First-principles data

GeC7 in P-43m, #215
functional: DFT (PBE)
ΔH_mix from the Fd-3m end members Ge and C: 718.6 meV/atom